Calculated properties

| compound | method | result | measured |
|---|---|---|---|
| orthorhombic perovskite NaVF3 | r²SCAN+U | net magnetization 0.00 Bohr magnetons per atom | - |
| cubic aluminium arsenide | r2SCAN | density 3.70 g/cm^3; energy above the lowest-energy combination of other phases -626 meV/atom; cohesion energy 3.86 eV atom⁻¹ | density = 3.74 g/cm³ (zincblende, 300 K), cohesive energy = 3.78 eV per atom (bulk 3D crystal) |